DFT results

* Mo3TiSe4Te4 in Pm: r2SCAN+rVV10 mean distance from the Ti site to its 6 nearest neighbours 2.664 Å